Calculated properties

## Ba₂S₅ZnZr in Cmc2₁
r2SCAN+rVV10 results
main component Vzz of the EFG tensor at Zn: 8.24 ×10²¹ V/m²
Zn quadrupolar asymmetry parameter ηQ: 0.34
magnitude of the Zn quadrupole coupling constant: 24.3 MHz
highest nuclear quadrupole resonance frequency of zinc: 7.14 MHz
main component Vzz of the EFG tensor at Zr: -6.69 ×10²¹ V/m²
Zr quadrupolar asymmetry parameter ηQ: 0.53